Calculated properties

Compound & Symmetry & Method & Remark & Result \\
\hline
Gd$_2$Ni$_8$PbGe & Immm & PBEsol & another spin order may be lower & total spin moment 14.24 μB/formula unit \\
LaPd$_3$Si$_2$ & P6/mmm & r²SCAN & - & net magnetic moment per formula unit 0.00 μB \\